Calculated properties

Crystal	Symmetry	Theory	Remark	Result
anti-Th3P4-type La4Bi3	-	vdW-DF-C09	-	unit-cell volume 934.1 Å³; number of atoms in the cell 28; volume per atom 33.36 Å³
ZrCdAl2	P4/mmm	HSEsol+SOC	-	unit-cell volume 71.77 Å³; number of formula units Z 1
Pd3Ag5Cd8	P4/mmm	r2SCAN	-	unit-cell volume 288.6 Å³; number of formula units Z 1
C15 TaCo2	-	PET-OMat-S (machine-learned potential)	-	unit-cell volume 303.1 Å³; number of atoms in the cell 24; volume per atom 12.63 Å³
FeO	Cmcm	PBEsol	-	unit-cell volume (Z = 4) 86.14 Å³; volume per atom 10.77 Å³
Pb3ZnSTeSe2	Amm2	PBEsol	doubtful: it relaxed to a cell whose proportions differ from the given one's by over 8%	unit-cell volume 446.7 Å³; number of formula units Z 2
Bi4O3(BO3)2	P21/c	PBE+D3	-	unit-cell volume (60 atoms) 821.4 Å³
LiBa4Ta3O12	Im-3m	r2SCAN	-	unit-cell volume 555.5 Å³; number of atoms in the cell 40; volume per atom 13.89 Å³
In2NSb	P3m1	CHGNet 0.3.0 (machine-learned potential)	doubtful: it relaxed to a cell whose proportions differ from the given one's by over 8%	unit-cell volume (4 atoms) 92.11 Å³
Nb2WAu2	P4/nmm	r2SCAN	-	unit-cell volume 172.9 Å³; number of formula units Z 2; volume per atom 17.29 Å³
VCuBr2F	P2/m	PET-OMat-S (machine-learned potential)	-	unit-cell volume (Z = 1) 107.5 Å³; volume per atom 21.50 Å³
RbAuBr2	I4/mcm	r²SCAN+rVV10	-	unit-cell volume 527.8 Å³; number of atoms in the cell 16; volume per atom 32.99 Å³
SnSi	P63mc	PBE	-	unit-cell volume 111.7 Å³; number of atoms in the cell 4; volume per atom 27.93 Å³
Y2InAlS6	R3	optB88-vdW	-	unit-cell volume (hexagonal axes) 676.6 Å³; number of atoms in the cell 30
double perovskite Sr2NdBiO6	-	r²SCAN+rVV10	-	unit-cell volume 308.6 Å³; number of formula units Z 2; volume per atom 15.43 Å³
Ba2ZnO2Br2	C2/m	HISS+SOC	-	unit-cell volume 348.4 Å³; number of formula units Z 2
CsCl-type TiZn	-	PBEsol	-	unit-cell volume (2 atoms) 29.79 Å³; volume per atom 14.89 Å³
TlI-type AgCl	Cmcm	r2SCAN	-	unit-cell volume (8 atoms) 163.3 Å³
Zr2TiO6	I4/mmm	r2SCAN	-	unit-cell volume (18 atoms) 187.9 Å³; volume per atom 10.44 Å³
K2Ag2GeSe4	Fddd	r2SCAN	-	unit-cell volume 2021 Å³; number of formula units Z 8
CdScGaSe2Te2	C2	OFR2	-	unit-cell volume 432.0 Å³; number of formula units Z 2
HfZrO4	Pc	r2SCAN	-	unit-cell volume 135.1 Å³; number of atoms in the cell 12
Fe3O2Br5	Imm2	r²SCAN+U+rVV10	-	unit-cell volume (20 atoms) 522.0 Å³
NbMoSe4	P-6m2	GFN1-xTB (tight binding)	-	unit-cell volume (Z = 1) 112.7 Å³; volume per atom 18.79 Å³